[r2SCAN+rVV10] C12H4Cl4S4 in P2_1/c: calculated E_gap = 2.31 eV
[DFT (r2SCAN)] intermetallic Sr2Pd4AgGa3 in P-4m2: average atomic basin volume of strontium from Bader analysis = 18.6 Å^3, average atomic basin volume of palladium from Bader analysis = 23.2 Å^3, average atomic basin volume of silver from Bader analysis = 20.7 Å^3, average atomic basin volume of gallium from Bader analysis = 17.4 Å^3
[hybrid DFT (HSE06)] lithium chromium oxide Li2CrO2 in Immm: maximum magnitude of the atomic-sphere moment μ(Cr) = 2.92 Bohr magnetons
[r2SCAN+U] nickel scandium aluminum oxide NiScAlO4 in Imma: energy above the convex hull = 55 meV/atom, crystal density = 4.43 g/cm^3